- PtCuAgAu (P4mm, No. 99): r2SCAN meta-GGA ΔHf -0.1 eV atom⁻¹
- Pd3Se4 (R-3m): optB86b-vdW ΔHf -0.3 eV atom⁻¹
- Hf2RuRh (P4/mmm), 3 + 3 superlattice: r2SCAN meta-GGA ΔHf -0.9 eV atom⁻¹
- FeCoAl4O8 (F-43m, No. 216): DFT (PBEsol) (remark: not the ground state) ΔHf -2.4 eV atom⁻¹